Simulation summary

At the DFT-r2SCAN level, Ce3B2N4 [Immm] shows a wavelength of the dip in reflectivity of 660 nm and a minimum reflectance of the dip of 32 %.